Computed values

- YZnSbO (P4/nmm), at 300 K: r2SCAN median mean free path of heat-carrying phonons 6.0 nm, median group velocity of heat-carrying phonons 2.3 km/s, median phonon scattering time for heat-carrying modes 3.3 ps
- orthorhombic FeS2, T/K = 600: r2SCAN median mean free path of heat-carrying phonons 25 nm, median group velocity of heat-carrying phonons 4.0 km/s, median phonon scattering time for heat-carrying modes 6.4 ps
- GaGeSb (#164), T/K = 300: r2SCAN+rVV10 median mean free path of heat-carrying phonons 220 nm, median group velocity of heat-carrying phonons 2.3 km/s, median phonon scattering time for heat-carrying modes 89 ps
- barium titanium selenide (Ba2TiSe4) (#11), T/K = 600: r2SCAN+rVV10 median mean free path of heat-carrying phonons 6.9 nm, median group velocity of heat-carrying phonons 1.8 km/s, median phonon scattering time for heat-carrying modes 3.4 ps
- MnGeTeO6 (P312), at 600 K: r2SCAN+U median mean free path of heat-carrying phonons 17 nm, median group velocity of heat-carrying phonons 3.3 km/s, median phonon scattering time for heat-carrying modes 4.9 ps
- SrCaTe2 (R-3m), at 300 K: r2SCAN+rVV10 median mean free path of heat-carrying phonons 31 nm, median group velocity of heat-carrying phonons 1.8 km/s, median phonon scattering time for heat-carrying modes 16 ps
- calcium oxide (CaO2) (#33), T/K = 300: r2SCAN median mean free path of heat-carrying phonons 15 nm, median group velocity of heat-carrying phonons 3.6 km/s, median phonon scattering time for heat-carrying modes 4.0 ps
- silver manganese oxide (AgMn3O8) (#12), T/K = 600: r2SCAN+U median mean free path of heat-carrying phonons 8.0 nm, median group velocity of heat-carrying phonons 2.7 km/s, median phonon scattering time for heat-carrying modes 2.8 ps